Simulation summary

When I4/mmm In(101) on R-3 NiTiO3(0001) is calculated with r2SCAN+rVV10 (remark: this method failed a lab check: work of separation), the work of interfacial separation is 1.06 J/m2.
When conduction-band electrons in brannerite-type zinc metavanadate is calculated with HSE06 + SOC, the Seebeck coefficient (1e+18 cm⁻³ doping, 900 K) is -882 μV K⁻¹, the Seebeck coefficient (1e+19 cm⁻³ doping, 900 K) is -684 μV K⁻¹, the Seebeck coefficient (1e+20 cm⁻³ doping, 900 K) is -486 μV K⁻¹ and the Seebeck coefficient (1e+21 cm⁻³ doping, 900 K) is -288 μV K⁻¹.
When Cu2SiO3 in Cmc21 is calculated with r2SCAN, the Ps is 0.0 μC cm⁻², the ferroelectric switching barrier (upper bound) is 9.9 meV per atom, the polar double-well depth (upper bound) is 9.9 meV per atom and the total-energy difference E(nonpolar reference) − E(polar) is 9.9 meV per atom.
When triclinic Ag2Rh2Ba7 in P-1, No. 2 is calculated with r2SCAN, the main component Vzz of the EFG tensor at Rh is -2.96 ×10²¹ V/m², the EFG asymmetry parameter η at the Rh site is 0.47, the main component Vzz of the EFG tensor at Ag is -6.44 ×10²¹ V/m² and the EFG asymmetry parameter η at the Ag site is 0.98.
When SrNiZnAl2 in I4mm is calculated with HSEsol (remark: without LO-TO splitting), the highest-frequency Γ mode without LO–TO splitting is 295 1/cm.
We ran r2SCAN on Ba2Zn2As2O in C2/m and found that its distance to the convex hull is 0.0 meV per atom, its cohesive energy Ec is 3.63 eV/atom and its density is 5.95 g/cm3.
When the tetragonal BaTiO3(100)/PbTe(100) interface is calculated with r2SCAN+rVV10, the work of interfacial separation is 0.560 J/m2, the shortest interfacial contact distance is 2.41 angstrom and the interface dipole potential step ΔV is -0.113 eV.
When triclinic GeTeCl in P-1, No. 2 is calculated with r2SCAN+rVV10, the dNN(Ge–Cl) is 2.28 angstrom and the NN Te–Te separation is 2.75 angstrom.
We ran r2SCAN+U+rVV10 on CoHPO3·H2O in Pca21 and found that its maximum atomic magnetic moment μ_max is 2.63 μB, its μ0M is 0.00 T and its lowest energy among non-FM spin configurations, referenced to FM is -1 meV per magnetic atom.
We ran r2SCAN on Sr24Hf3MoO32 in P4/mmm and found that its density is 5.20 g/cm3, its energy relative to the most stable decomposition products is 35 meV per atom and its cohesive energy Ec is 5.73 eV/atom.
When HfZr2Al in P4/mmm is calculated with r2SCAN, the volume per atom is 21.3 Å3/atom.
When monoclinic MnCdI4 in C2/m, No. 12 is calculated with HSE06, the highest Mn on-site moment magnitude within atom-centered spheres is 4.64 μB.
We ran QSGW on cubic Al4As3Bi in P-43m, No. 215 and found that its calculated electronic band gap is 1.15 eV.
We ran r2SCAN+SOC on Hf2ZrRh in P4/mmm (+1.6% uniaxial strain along [110]) and found that its volume per atom is 19.8 Å3/atom.
When tetragonal CuPtW in P4/nmm, No. 129 (+2% biaxial strain in the (110) plane) is calculated with MACE-MPA-0 (machine-learned potential), the lowest ω_opt(Γ) (< 0 if imaginary) is 39.90 1/cm.
When tetragonal PtRhNi2 in I4/mmm, No. 139 is calculated with r2SCAN, the volume per atom is 12.8 Å3/atom.